K6Ti2OS6 (P21/c)
functional: r²SCAN+rVV10
Vzz(O): 0.64 ×10²¹ V/m²
asymmetry parameter of the electric field gradient at O: 0.38
unsigned quadrupole coupling constant (QCC) of O: 0.399 MHz
highest-frequency O NQR line: 0.116 MHz

WPdPt14 (P4/mmm)
functional: r²SCAN
computed E_gap: 0.00 eV

Li2B2Se5 (C2/c)
functional: r²SCAN
ΔEf: -0.61 eV/atom

SrGeBi (Cmcm)
functional: r²SCAN+rVV10
plasma energy ħω_p: 3.73 eV
RMS Fermi velocity: 6.39 ×10⁵ m/s
ρ0 × λ: 24.1 ×10⁻¹⁶ Ω m²
lowest free-carrier plasma energy: 2.69 eV
largest principal value of ωp: 4.49 eV
product of resistivity and electron mean free path along the most favourable axis: 16.7 ×10⁻¹⁶ Ω m²

half-Heusler HfIrBi (F-43m)
functional: r²SCAN
reflectivity at 450 nm: 46 %
reflectivity at 550 nm: 43 %
reflectivity at 633 nm: 43 %
reflectivity at 650 nm: 43 %

ZnNiC8O8N12H20Cl4 (P-1), spin-paired calculation
functional: HSE06+D3
computed E_gap: 3.73 eV

MnRh6In5 (Cmmm)
functional: BEEF-vdW
density of states within about 0.4 eV of the Fermi energy: 0.389 states/eV per atom
spin polarization near EF: 0.94 %
maximum local spin moment: 3.926 μB

Sr2CrSbO6 (P21/c)
functional: r²SCAN+U
electron density-of-states effective mass: 0.74 mₑ
CB effective density of states at room temperature: 1.6e+19 per cm³
E(next same-spin CB) − E(lowest CB): 0.13 eV
mh: 3.6 mₑ
effective hole mass for density of states calculations: 4.3 mₑ
NV (300 K): 2.2e+20 per cm³

AcNiZn2 (Cmcm)
functional: r²SCAN
absorptive part of the interband relative permittivity at 3 eV: 13
absorptive part of the interband relative permittivity at 5 eV: 5.7

glassy Ge36S25Te39
functional: r²SCAN with HSE06's shift
remark: a learned potential made the glass; this method failed a lab check: Tauc gap, between like materials
computed E_Tauc: 0.716 eV

In14CrGe6S28(011) surface (P-1)
functional: r²SCAN
surface energy σ: 0.27 J m⁻²

SrYGe3 (Cmcm)
functional: r²SCAN
Vzz(Sr): -2.70 ×10²¹ V/m²
asymmetry parameter of the electric field gradient at Sr: 0.14
unsigned quadrupole coupling constant (QCC) of Sr: 19.9 MHz
highest-frequency Sr NQR line: 3.32 MHz
Vzz(Y): 0.97 ×10²¹ V/m²
asymmetry parameter of the electric field gradient at Y: 0.94

TiRu3Al2(101) surface (P4/mmm), 11.4 Å thick
functional: r²SCAN
average nearest-neighbor distance ⟨dNN⟩: 2.529 Å
slab thickness between the outermost nuclei: 10.14 Å
shortest interatomic distance: 2.471 Å

Sc2Zn6Si3 (P-62m)
functional: r²SCAN
Sc 3d PDOS per atom integrated over occupied states: 2.1
normalized first moment of the occupied Sc 3d projected density of states about EF: -2.35 eV
Zn 3d PDOS per atom integrated over occupied states: 9.9
normalized first moment of the occupied Zn 3d projected density of states about EF: -8.29 eV
Si 3p PDOS per atom integrated over occupied states: 3.9
normalized first moment of the occupied Si 3p projected density of states about EF: -3.80 eV

Ba4RhCu2Zn (P-6m2)
functional: r²SCAN+rVV10
ħω of the lowest plasmon: 6.43 eV
plasmonic quality factor −ε1/ε2 at 633 nm: 0.48
solar absorptance at zero transmittance: 45 %
visible light transmission (VLT) through a 10 nm film: 44 %

Hf3N4 (C2/m), Hf-site Co, Wyckoff site 4i, x = 0.23, y = 0, z = 0.73
functional: r²SCAN with HSE06 band edges
remark: further charges may be stable
(3+/0) thermodynamic transition level above the valence band edge: 0.56 eV
(3+/0) thermodynamic transition level below the conduction band edge: 1.32 eV
acceptor ionization energy (0/1−): 0.86 eV
(0/1−) thermodynamic transition level below the conduction band edge: 1.02 eV
(1−/2−) thermodynamic transition level above the valence band edge: 1.52 eV
(1−/2−) thermodynamic transition level below the conduction band edge: 0.36 eV

Na3Cd2IrO6 (C2/m)
functional: r²SCAN
normalized volume derivative of the magnetic moment, (V/M)(dM/dV): 0.08
bulk modulus (K): 90.2 GPa

Sm3GaC (Pm-3m)
functional: r²SCAN
C11: 158 GPa
C12: 31.3 GPa
C44: 51.9 GPa

C12H10N2O4S (P-1)
functional: r²SCAN+rVV10
nearest-neighbour H–N distance: 1.02 Å
nearest-neighbour C–H distance: 1.08 Å
nearest-neighbour O–N distance: 1.22 Å
smallest carbon–carbon separation d_min: 1.38 Å
nearest-neighbour O–S distance: 1.43 Å

InGa6N7 (R3m)
functional: PET-OMat-S (machine-learned potential)
bulk modulus K: 155 GPa

Rb2KRhF6 (Fm-3m), p-type transport
functional: HSE06+SOC
remark: The holes are so heavy that they may hop rather than move in bands, which the calculation assumes
thermoelectric power at 600 K and a carrier density of 1e+18 cm⁻³: 829 μV K⁻¹
thermoelectric power at 600 K and a carrier density of 1e+19 cm⁻³: 630 μV K⁻¹
thermoelectric power at 600 K and a carrier density of 1e+20 cm⁻³: 432 μV K⁻¹
thermoelectric power at 600 K and a carrier density of 1e+21 cm⁻³: 228 μV K⁻¹

C12H8O14Sr2 (P-1)
functional: r²SCAN+rVV10
slope of Eg versus pressure: -42.7 meV/GPa
computed dE_g/d ln V: 1.20 eV
computed volume deformation potential of the minimum direct band gap: 1.30 eV
bulk modulus (K): 28.1 GPa

zinc blende MgSe, Mg-site W, 1 in every 27 substituted
functional: HSE
computed width of the largest electronic gap close to EF: 1.233 eV
net spin magnetisation per cell: 4 μB
maximum local spin moment: 2.650 μB
experimental value: undoped MgSe (zinc blende, F-43m): band gap = 4.05 eV (300 K)

Ti6SnBi (Amm2)
functional: r²SCAN
Fermi-level DOS projected onto Ti 3d orbitals (per eV per Ti atom): 0.68
Fermi-level DOS projected onto Sn 5s orbitals (per eV per Sn atom): 0.005
Fermi-level DOS projected onto Sn 5p orbitals (per eV per Sn atom): 0.086
Fermi-level DOS projected onto Bi 6s orbitals (per eV per Bi atom): 0.006
Fermi-level DOS projected onto Bi 6p orbitals (per eV per Bi atom): 0.069